rev-vdW-DF2 predicts that MgSe in P63/mmc has a cell volume V of 98.86 Å³ and a number of atoms in the cell of 4.